Calculated properties

tetragonal SrCuIn$_{3}$ (space group No. 107) by optPBE-vdW (remark: doubtful: it includes the strain energy of another functional's geometry) => E$_{f}$ -0.29 eV/atom
anti-La2O3-type magnesium nitride by GGA-PBEsol => E$_{f}$ -0.69 eV/atom [experiment: Mg3N2 (Ia-3): formation enthalpy -461.8 kJ/mol, or -0.9572 eV/atom (298 K)]
orthorhombic Y$_{2}$NiAl$_{2}$ (space group No. 71) by r2SCAN meta-GGA => E$_{f}$ -0.45 eV/atom
Y3Mg4S8 (space group C2/m) by r2SCAN meta-GGA => E$_{f}$ -1.94 eV/atom
hexagonal TaV$_{2}$ (space group No. 194), nonmagnetic calculation by r2SCAN+rVV10 => E$_{f}$ -0.14 eV/atom
monoclinic ordered Sc$_{0.125}$Al$_{0.875}$N (space group No. 8) by HSE06 hybrid DFT => E$_{f}$ -1.50 eV/atom
BaAgInTe3 (space group P21/m) by r2SCAN+rVV10 => E$_{f}$ -0.89 eV/atom
Tl6WO12 (space group R-3) by GGA-PBEsol => E$_{f}$ -1.03 eV/atom
Ba3Ga4 (space group Immm) by r2SCAN+rVV10 => E$_{f}$ -0.50 eV/atom
tetragonal La$_{2}$Rh$_{4}$FeAs$_{3}$ (space group No. 115) by r2SCAN meta-GGA => E$_{f}$ -0.95 eV/atom
hexagonal BaPdO$_{3}$ (space group No. 185) by HSE06 hybrid DFT => E$_{f}$ -1.46 eV/atom
hexagonal CsTaS$_{3}$ (space group No. 186) by r2SCAN+rVV10 => E$_{f}$ -1.36 eV/atom